At the r2SCAN level, HgZnGe₂O₆ in C2/c, #15 shows a unit cell volume of 507.6 Å³, a number of formula units Z of 4 and a volume per atom of 12.69 Å³.

At the r2SCAN level, ZnHf₄InC₂ in P-6m2, #187 shows a unit cell volume (8 atoms) of 135.6 Å³ and a volume per atom of 16.95 Å³.

At the r2SCAN level, Ta₃VW₂ in P4/mmm, #123 shows a unit cell volume of 99.14 Å³, a number of formula units Z of 1 and a volume per atom of 16.52 Å³.

According to vdW-DF2, CuSn₂ in Fm-3m, #225 has a unit cell volume of 314.1 Å³ and a number of formula units Z of 4.

At the rigid-ion Morse (force field) level, Mg4GeSnO8 in P3m1 shows a unit cell volume of 167.1 Å³ and a number of formula units Z of 1.

According to r2SCAN, beta-ErH2 in Fm-3m has a unit cell volume of 132.4 Å³ and a number of formula units Z of 4.

At the r2SCAN level, NbFeRh2 in P4/mmm shows a unit cell volume of 57.00 Å³, a number of formula units Z of 1 and a volume per atom of 14.25 Å³.

At the r2SCAN+rVV10 level, Ag₅TiS₄ in P-1, #2 shows a unit cell volume (80 atoms) of 1537 Å³.

According to MACE-MPA-0 (machine-learned potential), TaTiNbMo₅ in Fmm2, #42 has a unit cell volume (32 atoms) of 523.2 Å³ and a volume per atom of 16.35 Å³.

At the GFN1-xTB (tight binding) level, SiGe in P-6m2, #187 shows a unit cell volume (4 atoms) of 92.72 Å³.

At the rigid-ion Morse (force field) level, BaSrZr₂O₆ in P4/mmm, #123 shows a unit cell volume of 145.8 Å³ and a number of formula units Z of 1.

At the PET-OMat-S (machine-learned potential) level, ZnCd₂S₂Se in P3m1, #156 shows a unit cell volume (6 atoms) of 151.8 Å³.

At the PBE0 level, LaIn₃ in Pm-3m, #221 shows a unit cell volume (Z = 1) of 107.8 Å³.

According to MACE-MPA-0 (machine-learned potential), Ge₂S₃Te in Ima2, #46 has a unit cell volume of 525.5 Å³, a number of formula units Z of 4 and a volume per atom of 21.90 Å³.

According to PET-OMat-S (machine-learned potential), Ca2TaSnO6 in P4/mmm has a unit cell volume of 137.9 Å³, a number of atoms in the cell of 10 and a volume per atom of 13.79 Å³.

According to r2SCAN, Co₄AuSe₈ in F-43m, #216 has a unit cell volume of 1018 Å³ and a number of formula units Z of 4.

According to r2SCAN, Ba₂La₄S₅O₃ in Cm, #8 has a unit cell volume of 767.3 Å³ and a number of formula units Z of 2.

According to SevenNet-0 (machine-learned potential), FeIrRhGe in F-43m, #216 has a unit cell volume (Z = 4) of 224.8 Å³ and a volume per atom of 14.05 Å³.

According to r2SCAN, PdAuSb4 in Amm2 has a unit cell volume of 303.8 Å³, a number of formula units Z of 2 and a volume per atom of 25.32 Å³.

According to PBE+D3(BJ), Sn2SSe3 in Pm has a unit cell volume of 148.9 Å³ and a number of atoms in the cell of 6.

At the r2SCAN level, Bi₂Si₃O₉ in P6₃/m, #176 shows a unit cell volume (28 atoms) of 385.2 Å³.

According to r2SCAN, L21 Co₂MnGe has a unit cell volume (16 atoms) of 183.8 Å³.

At the PBEsol level, WPd₂ in Immm, #71 shows a unit cell volume of 87.59 Å³ and a number of formula units Z of 2.

At the PBE+U level, Sr2CrTeO6 in P-1 shows a unit cell volume of 133.6 Å³ and a number of atoms in the cell of 10.